| Formula | Symmetry | Functional | Temperature coefficient of resistivity at room temperature [% per K] | Resistivity ρ at T = 77 K [uOhm cm] | 8 nm wire resistivity at room temperature along the best of three axes [uOhm cm] | Electronic mean free path λ at room temperature weighted by contribution to the current [nm] | Drude lifetime τ_D at room temperature [fs] | Carrier thermal conductivity at room temperature according to the Wiedemann–Franz law [W/m·K] |
|---|---|---|---|---|---|---|---|---|
| LaAlSi2 | P-3m1 | r²SCAN | 0.40 | 3.4 | 35 | 8.9 | 12 | 25 |
| Ga₆PdLa | No. 123 | r²SCAN | 0.35 | 4.6 | 37 | 8.0 | 9.1 | 31 |